Calculated properties

Sr3Hf2VO9 (C2/m) / r²SCAN+U / elastic modulus c44: 108 GPa / elastic modulus c55: 113 GPa / elastic modulus c66: 93.7 GPa / elastic modulus c15: 22.6 GPa / elastic modulus c25: -14.7 GPa / elastic modulus c35: -1.4 GPa
AsCuK2 (Cmcm, no. 63) / r²SCAN+rVV10 / energy spacing of the two uppermost valence bands: 0.26 eV
AgMgNaS4Sn (I-4, no. 82), uniaxial [001] strain of +0.8% / DFT (r2SCAN) / cell parameter a: 5.957 Å / cell parameter along the c axis: 11.25 Å / theoretical density: 3.347 g/cm^3 / ⟨dNN⟩: 2.474 Å / distance from sulfur to the closest atom in its first coordination shell: 2.411 Å / longest S–neighbour distance in the first coordination sphere: 2.684 Å
Mo2TaV (Fm-3m, no. 225) / DFT (r2SCAN) / theoretical density: 11.34 g/cm^3 / energy relative to competing phases: 54 meV per atom / cohesive energy Ec: 6.09 eV per atom / density of states at the Fermi level: 0.60 per eV per atom
AsK2Tl (Amm2, no. 38) / CAM-B3LYP / calculated band gap: 2.7 eV
Rb2Pb(CO3)2 (R-3m) / DFT (r2SCAN) / principal component of the electric field gradient at the rubidium site: 4.99 ×10²¹ V/m² / quadrupole asymmetry parameter for rubidium: 0.00 / absolute value of the nuclear quadrupole coupling constant of rubidium: 16.1 MHz / Rb NQR frequency ν_NQR (highest line): 8.06 MHz / principal component of the electric field gradient at the lead site: 5.54 ×10²¹ V/m² / quadrupole asymmetry parameter for lead: 0.00
La7Mo7O30 (R-3, no. 148) / hybrid DFT (HSE06) / maximum absolute site-projected moment within Mo spheres: 1.60 Bohr magnetons
C15H15NSe2 (P-1), C vacancy, site 2i at 0.19 0.49 0.4 / r²SCAN+rVV10 with HSE06 band edges / (2+/0) defect level above the top of the valence band: 0.37 eV / (2+/0) defect level below the bottom of the conduction band: 3.42 eV
TaW6Nb (P4/mmm) / DFT (r2SCAN) / bulk modulus B: 287 GPa
BF7N2OS2 (P2_1/m, no. 11) / r²SCAN+rVV10 / energy spacing of the two uppermost valence bands: 0.00 eV
Ag2Ga3 (C2/c, no. 15) / DFT (r2SCAN) / average Bader charge of Ag: -0.25 e / average Bader charge of Ga: 0.17 e
Mg5Rh6Y (Cmmm, no. 65) / DFT (r2SCAN) / principal component of the electric field gradient at the yttrium site: 0.40 ×10²¹ V/m² / quadrupole asymmetry parameter for yttrium: 0.13
K2OS3U (Immm, no. 71) / hybrid DFT (HSE06) / calculated band gap: 1.7 eV
HfI2N2Zr (Pmm2, no. 25) / r²SCAN+rVV10 / lattice strain on going from bulk to free-standing monolayer: 0.0 % / stacking period per layer in the parent crystal: 9.44 Å / nearest atom-pair distance across the interlayer gap: 4.21 Å
Ca4SiAs (P4/mmm) / DFT (r2SCAN) / plasma frequency: 2.62 eV / RMS Fermi velocity: 4.25 ×10⁵ m/s / product of resistivity and mean free path: 31.0 ×10⁻¹⁶ Ω m² / lowest free-carrier plasma energy: 2.54 eV / maximum Drude plasma frequency: 2.78 eV / figure of merit ρλ along the optimal transport axis: 26.8 ×10⁻¹⁶ Ω m²
Zr4S6SeTe (P3m1) / r²SCAN+rVV10 / average volume per atom: 24 Å³/atom
OsS2Br12 (C2/m) / DFT (LDA) / maximum atom-resolved spin moment: 1.237 Bohr magnetons
Cs3Pm2Se6Tb (C2/m, no. 12) / r²SCAN+rVV10 / electron effective mass along a: 0.44 m_0 / electron m* (∥ b): 0.44 m_0 / me* (⊥ ab): 0.59 m_0
Co2MgTa (P4/mmm, no. 123), (001)-plane biaxial strain: -0.8% / DFT (r2SCAN) / cell parameter a: 3.015 Å / cell parameter along the c axis: 6.238 Å / theoretical density: 9.461 g/cm^3 / ⟨dNN⟩: 2.599 Å / distance from magnesium to the closest atom in its first coordination shell: 2.735 Å / longest Mg–neighbour distance in the first coordination sphere: 3.119 Å
As4Fe3Pd (Pm, no. 6) / DFT (r2SCAN) / D(EF): 0.30 per eV per atom
BaSO4(001) with a Ru(0001) overlayer / r²SCAN+rVV10 (remark: this method failed a lab check: a work of adhesion's change between two substrates) / work of separation: 0.580 J m⁻² / Wad (capped at 2γ_metal): 0.580 J m⁻² / equilibrium wetting angle θeq: 145 degrees
BaPdO3 (P63mc) / r²SCAN+SOC / intrinsic S at T = 900 K (DOS scattering model): 409 uV/K
thiospinel Co2CuS4 / DFT (r2SCAN) / plasma frequency: 2.52 eV / RMS Fermi velocity: 2.43 ×10⁵ m/s / product of resistivity and mean free path: 20.2 ×10⁻¹⁶ Ω m²
Al5Ga2Mg4 (P2/m, no. 10) / DFT (r2SCAN) / Ga 4s partial density of states at the Fermi level per eV per Ga atom: 0.091 / Ga 4p partial density of states at the Fermi level per eV per Ga atom: 0.41 / Al 3p partial density of states at the Fermi level per eV per Al atom: 0.43